crystal; space group; case; theory; remark; result
BaAlH5; Pna2_1, orthorhombic; -; r²SCAN; without LO-TO splitting; maximum zone-center phonon frequency (no LO-TO splitting) 1744 1/cm
Sr3Al3Ge2; Cmcm, orthorhombic; -; r²SCAN; -; "G 32.8 GPa; Young's modulus (Y) 79.0 GPa; Poisson ratio (ν) 0.21; calculated density 3.72 g/cc; bulk modulus of elasticity 44.4 GPa; universal anisotropy index (5G_V/GR + KV/KR − 6) 0.14"
Cu2MoSe4; P-42m; at 300 K; r2SCAN+rVV10; -; "median speed of the phonons responsible for heat conduction along the easiest heat-flow direction 1.5 km/s; median phonon lifetime (heat-carrying modes, κ_max direction) 20 ps"
NpFe2Si2; I4/mmm, tetragonal; -; MACE-MPA-0 (machine-learned potential); -; average volume per atom 15.1 Å^3/atom
LaCu7O12(100) surface; Im-3, cubic; half a plane of O termination above 2 O and 4 Cu, from the bulk band edges; r²SCAN; -; valence band maximum below the vacuum level 6.51 eV
V2WRh; P4/mmm; (110) surface, 8.6 Å film; HISS+SOC; doubtful: it includes the strain energy of another functional's geometry; surface energy γ 2.77 J/m2
InGa5P6; Pm, monoclinic; neutral antisite Ga on the P sublattice (Ga(P)) (site 1 of 6), 24-atom cell, from the pure elements; HSE; doubtful: it includes the strain energy of another functional's geometry; formation energy 2.71 eV
LiSrBO3; P2_1/c, monoclinic; -; r2SCAN0; -; theoretical Eg^dir 7.66 eV
Hf2Pt2GaBi; I-42d, tetragonal; -; PET-MAD-S 1.6 (machine-learned potential); -; lowest optical phonon frequency at Γ (imaginary shown as negative) 74.61 1/cm
Bi4Ge3O12; I-43d; interstitial O; r2SCAN with HSE06 band edges; further charges may be stable; "N_unpaired (q = +1) 1; N_unpaired (q = 0) 0.00; N_unpaired (q = -2) 0.00"
Hf3Pd; Cmcm, orthorhombic; -; r²SCAN; -; "volume-normalised absorption cross-section of a small spherical particle in water over 400–700 nm 14 μm²/μm³; volume-normalised absorption cross-section of a small spherical particle in water over 700–1350 nm 4.1 μm²/μm³"
film of monoclinic Y2Si2O7(010) on cubic ZrO2(111); -; -; r2SCAN+rVV10; -; "interface separation energy 1.03 J/m2; shortest nearest-neighbor distance across the interface 2.11 Å; interfacial dipole -1.01 eV"
PtSnSb; P2/m, monoclinic; -; r²SCAN; -; "second-order elastic constant C44 27.9 GPa; second-order elastic constant C55 67.9 GPa; second-order elastic constant C66 50.2 GPa; second-order elastic constant C15 2.7 GPa; second-order elastic constant C25 0.2 GPa; second-order elastic constant C35 1.4 GPa"
C15H11BrN2O; P-1, triclinic; -; r2SCAN+rVV10 shifted to the HSE06 gap; -; "absorption threshold for vertical transitions at α = 1 μm⁻¹ 3.82 eV; theoretical absorption onset relative to the band gap 0.09 eV; absorption threshold for vertical transitions at α = 10 μm⁻¹ 3.86 eV; direct-transition absorption coefficient α(589 nm) 0.00 per μm; maximum theoretical PV efficiency for a 0.5-micrometer-thick absorber (direct absorption only) 0.2 %"
In4GaP5; Imm2; -; r2SCAN+rVV10; -; harmonic mean of the directional hole effective masses 0.191 m_0
HfCrZn11; C2/m, monoclinic; -; r²SCAN; -; magnetization M 0.00 μB per atom